Simulation summary

| formula | symmetry | case | functional | remark | lowest stable charge [e] |
|---|---|---|---|---|---|
| wurtzite ZnO | P63mc | pair made of a Sn dopant on a Zn site and a Sn dopant on a Zn site | HSE06 | shallow levels aren't counted | 2 |
| monoclinic HfO2 | - | pair made of a Sn dopant on a Hf site and a Sn dopant on a Hf site | HSE06 | some electrons of Sn_Hf–Sn_Hf(-4) may be the host's own; the host may rearrange around Sn_Hf–Sn_Hf(-4); shallow levels aren't counted | -4 |